- PaSr₂O₄ in Pbam, no. 55: HSE06 hybrid DFT calculated band gap Eg 1.16 eV
- TiLi₂K₂Te₄ in C222, no. 21: RS-DDH+SOC calculated band gap Eg 2.25 eV
- M-fergusonite lutetium orthoniobate, (001) plane strained biaxially by +4.5%, remaining dimensions unchanged: HSE06 hybrid DFT calculated band gap Eg 5.35 eV
- HgCdZn₂S₄ in P4̄2m, no. 111: HSE06 hybrid DFT calculated band gap Eg 1.98 eV
- RuCoNbSi₂ in I4̄m2, no. 119: HSE06 hybrid DFT calculated band gap Eg 0.00 eV
- SnSb₂Te in R3m, no. 160: HSE06 hybrid DFT calculated band gap Eg 0.00 eV
- K2TcBrCl5 in I4mm: HSE06 hybrid DFT calculated band gap Eg 3.08 eV
- ZnNaCs₂F₆ in Fm3̄m, no. 225, under biaxial strain of +0.5% in the (111) plane: HSE03+SOC calculated band gap Eg 0.00 eV